We ran HSE06 on In5NP2As2 (R3m) and found that its volume is 24.6 Å³ per atom.